First-principles data

1. Pu4C2Cl5 (Immm): DFT-r2SCAN hull distance 0.0 meV/atom, cohesive energy 4.88 eV per atom, N(E_F) 0.47 per eV per atom, unrenormalised electronic heat capacity coefficient 12.1 mJ/(mol K²), crystallographic density D_x 7.91 g/cm³, energy of formation including the spin-orbit interaction -1.678 eV per atom
2. MgPt7Si2 (I4/mmm): DFT-r2SCAN hull distance 0.0 meV/atom, cohesive energy 5.82 eV per atom, N(E_F) 0.44 per eV per atom, unrenormalised electronic heat capacity coefficient 10.3 mJ/(mol K²), crystallographic density D_x 15.61 g/cm³, energy of formation including the spin-orbit interaction -0.699 eV per atom
3. orthorhombic CrB: DFT-r2SCAN hull distance 7 meV/atom, cohesive energy 5.26 eV per atom, N(E_F) 0.53 per eV per atom, unrenormalised electronic heat capacity coefficient 2.50 mJ/(mol K²), crystallographic density D_x 6.31 g/cm³ [experiment: density 6.11 g/cm³ (orthorhombic, X-ray density)]
4. Rh6IrGa (P4/mmm): DFT-r2SCAN hull distance 10 meV/atom, cohesive energy 5.51 eV per atom, N(E_F) 0.78 per eV per atom, unrenormalised electronic heat capacity coefficient 14.72 mJ/(mol K²), crystallographic density D_x 13.22 g/cm³, energy of formation including the spin-orbit interaction -0.187 eV per atom